First-principles data

With r2SCAN, we obtain for Li1 Pa1 Pd6 [P4/mmm] a magnetic moment of 0.00 μB per formula unit.
With PBEsol, we obtain for V3Mo3Au2 [R32] (remark: another spin order may be lower) a magnetic moment per formula unit of 1.25 μB.
With HISS, we obtain for EuZnSi [P63/mmc] a net magnetic moment of 7.01 μB/formula unit.
With r2SCAN, we obtain for Pd1 Ti2 V1 [P4/mmm] a total spin moment of 0.00 μB/formula unit.
Calculations on tetradymite-type Bi₂Te₂Se [R3̄m] with rev-vdW-DF2 yield a total spin moment of 0.00 μB per formula unit.
Calculations on Bi2 I1 La1 O4 [P4/mmm] with r2SCAN yield a magnetic moment of 0.00 μB/formula unit.
Calculations on Ca₃P₂ (calcium phosphide) [Pnma] with r2SCAN yield a magnetic moment per formula unit of 0.00 μB.
With r²SCAN+rVV10, we obtain for (PH₄)Cl·3HF [R3] a net magnetic moment of 0.00 μB per formula unit.
With r²SCAN+U, we obtain for Mn3 O6 Ti1 [R3] a magnetic moment per formula unit of 3.0 μB.
With r²SCAN-L, we obtain for Cr2 N8 Nb1 Ta1 Ti4 [C2/m] (remark: another spin order may be lower) a magnetic moment of 3.95 μB/formula unit.
With HSE06, we obtain for Al1 In1 Mn2 N1 [P4/mmm] (remark: another spin order may be lower) a total magnetic moment of 7.43 μB/formula unit.
With r2SCAN, we obtain for Co1 La2 O6 Ru1 [P2₁/c] (remark: other calculations of this phase find no net moment) a net magnetisation of 1.0 μB per formula unit.